{"compound": "NaMgCoH6", "space_group": "F-43m", "method": "GGA-PBEsol", "largest longitudinal piezoelectric stress coefficient [C/m²]": 1.02, "largest longitudinal piezoelectric strain coefficient [pC/N]": 13.7, "largest longitudinal piezoelectric voltage coefficient [mV m/N]": 97.0, "largest piezoelectric shear coefficient [pC/N]": 23.7, "hydrostatic piezoelectric coefficient [pC/N]": 0.0, "largest coupling of a longitudinal thickness vibration [%]": 7.6}
{"compound": "KSCN", "space_group": "Ima2", "method": "r²SCAN", "largest longitudinal piezoelectric stress coefficient [C/m²]": 0.24, "largest transverse coefficient e31,f of a clamped film [C/m²]": 0.35, "largest harvesting figure e31,f²/ε [GPa]": 2.0, "hydrostatic piezoelectric coefficient [pC/N]": 4.7, "least principal strain coefficient in a field along the polar axis [pC/N]": -5.3}